Calculated properties

When AuBaCdGe2 (I-4m2) is calculated with LAK, the unit cell volume (Z = 2) is 252.7 Å³. We ran r2SCAN meta-GGA on LaO(O2) (Cmcm) and found that its unit cell volume (Z = 4) is 215.4 Å³ and its volume per atom is 13.46 Å³.